Calculated properties

rhombohedral K5AuSb2 (R-3m); HSE06 hybrid DFT; calculated Eg^dir: 1.67 eV
UMnAsN (P4/nmm); r2SCAN+rVV10 (remark: the magnetic order is undecided); highest magnetic moment on any atom: 3.68 μ_B; magnetic polarization J: 0.00 T; Fermi-level spin polarization magnitude: 0.0 %; ferromagnetic stabilization energy relative to the lowest competing magnetic order: -115 meV per magnetic atom
monoclinic ordered InP0.75As0.25 (Cm), -1% biaxial strain in the (010) plane; r2SCAN meta-GGA; calculated band gap: 0.85 eV
tetragonal RuRh2Pt (I-4m2); r2SCAN meta-GGA; mass density: 14.86 g/cm^3; signed distance to the hull of all other phases (positive above): 25 meV/atom; atomization energy per atom: 5.71 eV/atom; electronic DOS g(EF): 1.15 per eV per atom
cubic cadmium selenide (F-43m); HSEsol; calculated direct band gap: 1.420 eV [observed: band gap 1.7 eV (sphalerite, 300 K, direct)]
hexagonal Sr2BN2I (P6_3/mmc); HSE06 hybrid DFT; calculated Eg^dir: 3.88 eV
rutile titania; an independent-particle absorption spectrum (r2SCAN, shifted to G0W0's gap); Abbe's number: 15.8; polarization-dependent absorption edge shift: 0.06 eV; photovoltaic efficiency limit for an absorber thickness of 500 nm: 0.4 %; abs. coeff. (315 nm): 2.01 per μm; Δn at 315 nm: 0.377; n at 315 nm: 3.33 [observed: size of the birefringence 0.287 (rutile, visible), refractive index 2.7 (rutile, pigment)]
HfFeSi (Pnma); r2SCAN meta-GGA; highest magnetic moment on any atom: 2.25 μ_B; magnetic polarization J: 0.52 T; Fermi-level spin polarization magnitude: 70 %; ferromagnetic stabilization energy relative to the lowest competing magnetic order: 30 meV per magnetic atom
cubic MgAgGe (F-43m), no spin; DFT (PBE); mass density: 5.47 g/cm^3; atomization energy per atom: 2.65 eV/atom; electronic DOS g(EF): 0.37 per eV per atom
tetragonal ordered Sc0.5In0.5N (P4/nmm); DFT (PBEsol); bulk elastic modulus: 195 GPa
triclinic CsSi4(SeH)3Se7 (P1); r2SCAN meta-GGA; r2SCAN electronic dielectric constant: 4.14
rhombohedral NaDyTi2O6 (R3); DFT (PBEsol) (remark: 4f levels left out); calculated Eg^dir: 3.06 eV
CaHf2TiN4 (R-3m); r2SCAN meta-GGA; mass density: 8.87 g/cm^3; signed distance to the hull of all other phases (positive above): 25 meV/atom; atomization energy per atom: 6.68 eV/atom; electronic DOS g(EF): 0.25 per eV per atom
tetragonal lanthanum oxytelluride (I4/mmm); r2SCAN meta-GGA; mass density: 6.47 g/cm^3; signed distance to the hull of all other phases (positive above): -219 meV/atom; atomization energy per atom: 6.47 eV/atom
SnZn2S3 (I4/mmm); PET-MAD-S 1.6 (machine-learned potential); atomic volume: 19.0 A^3/atom
bcc sodium, at 4 GPa; r2SCAN meta-GGA; intrinsic resistivity at 300 K: 2.0 micro-ohm cm [observed: Na (Im-3m) at ambient pressure: resistivity 4.29 μΩ cm]